Formula & Space group & Functional & Remark & Result \\
\hline
GeSb3 & R-3m & r2SCAN+rVV10 & - & conventional cell volume (hexagonal axes) 680.4 Å³; number of formula units Z 6 \\
zinc-blende ZnTe & - & DFT-PBEsol & - & unit cell volume 223.5 Å³; number of formula units Z 4; volume per atom 27.93 Å³ \\
TaGeAs & No. 153 & DFT (LDA) & - & unit-cell volume (9 atoms) 143.4 Å³ \\
Sn4S2SeTe & C2/m & DFT (LDA) & - & unit cell volume 414.2 Å³; number of atoms in the cell 16 \\
Si3GeSn2 & No. 156 & DFT-PBE & - & volume of the unit cell (6 atoms) 155.3 Å³ \\
Sc3CrRu4 & No. 123 & DFT-r2SCAN & - & cell volume 123.6 Å³; number of atoms in the cell 8 \\
Mn2AsSb & No. 187 & DFT-PBEsol & - & unit cell volume (4 atoms) 67.26 Å³; volume per atom 16.82 Å³ \\
bronze-phase titania & - & MACE-MPA-0 (machine-learned potential) & - & cell volume 295.3 Å³; number of atoms in the cell 24 \\
Cd2SeTe & No. 115 & PET-OMat-S (machine-learned potential) & - & volume of the conventional unit cell 132.2 Å³; number of atoms in the cell 4 \\
beryllium sulphate & No. 7 & DFT-r2SCAN & - & volume of the conventional unit cell 137.6 Å³; number of atoms in the cell 12 \\
LaZn3Pb2 & No. 191 & DFT-PBEsol & - & conventional cell volume (6 atoms) 140.5 Å³ \\
HfPd3 & No. 166 & DFT-r2SCAN & - & volume of the unit cell (hexagonal axes, Z = 9) 568.4 Å³; volume per atom 15.79 Å³ \\
Cs4Au3Ag & No. 25 & MACE-MPA-0 (machine-learned potential) & - & cell volume (Z = 1) 349.3 Å³ \\
CH8CuN2O5P2 & No. 15 & r2SCAN+rVV10 & - & volume of the conventional unit cell (76 atoms) 706.0 Å³; volume per atom 9.290 Å³ \\
zircon-type thulium orthophosphate & - & PBE+D3 & - & unit cell volume (24 atoms) 278.4 Å³; volume per atom 11.60 Å³ \\
ZrNbO4 & No. 115 & MACE-MPA-0 (machine-learned potential) & - & unit-cell volume 67.84 Å³; number of formula units Z 1 \\
YInSiGeO7 & No. 1 & DFT-PBE & - & volume of the unit cell (11 atoms) 146.9 Å³; volume per atom 13.36 Å³ \\
Al5N3O3 & Pmm2 & DFT (LDA) & - & cell volume V 122.4 Å³; number of atoms in the cell 11 \\
Ba11Fe6O8(AsO4)8 & No. 12 & r2SCAN+U & - & volume of the conventional unit cell 2110 Å³; number of formula units Z 2 \\
MnGaGe & No. 69 & HSE12s & doubtful & cell volume (24 atoms) 440.0 Å³ \\
ZrW6Mo & P4/mmm & DFT-r2SCAN & - & conventional cell volume (Z = 1) 131.2 Å³ \\
thallous chloride & No. 63 & HSE06+D3 & - & unit cell volume (8 atoms) 237.9 Å³ \\
Ne & P63/mmc & SevenNet-l3i5+D3(BJ) (machine-learned potential) & - & unit-cell volume (2 atoms) 38.56 Å³ \\
MgCd2ZnO4 & No. 8 & MACE-MPA-0+D3(BJ) (machine-learned potential) & - & unit cell volume (16 atoms) 227.0 Å³ \\
Cd2ZnSe2Te & No. 119 & DFT (LDA) & - & volume of the unit cell (12 atoms) 321.2 Å³ \\
GeSi3C6 & No. 8 & GFN1-xTB (tight binding) & doubtful: it relaxed to a cell whose proportions differ from the given one's by over 8% & cell volume 210.2 Å³; number of formula units Z 2; volume per atom 10.51 Å³ \\
Ta3Ni4Si2 & No. 63 & DFT-r2SCAN & - & volume of the unit cell 922.3 Å³; number of formula units Z 8; volume per atom 12.81 Å³ \\
AgZnInS3 & No. 8 & SevenNet-0+D3(BJ) (machine-learned potential) & - & cell volume 270.8 Å³; number of formula units Z 2 \\
VMoGe4 & Pmc21 & DFT-PBEsol & - & cell volume 182.2 Å³; number of formula units Z 2; volume per atom 15.19 Å³ \\
FeCoSn2 & P2/m & DFT-PBEsol & - & unit cell volume 200.6 Å³; number of formula units Z 3; volume per atom 16.71 Å³ \\
NaAcO2 & C2/c & DFT-r2SCAN & - & unit cell volume 583.7 Å³; number of atoms in the cell 32 \\
PtAu4 & I4/m & EAM (force field) & - & unit cell volume 165.0 Å³; number of formula units Z 2; volume per atom 16.50 Å³ \\